At the r²SCAN level, a (10-11)-oriented Ba3Gd4O9 surface [No. 155] (O termination above BaO) shows a magnetization integrated within the sphere around each topmost Gd atom of 6.76 Bohr magnetons.